{"formula": "Pb₂BaP₂", "sg": "P-3m1, No. 164", "xc": "PET-OMat-S+D3(BJ) (machine-learned potential)", "volume [Å³ per atom]": 30.0}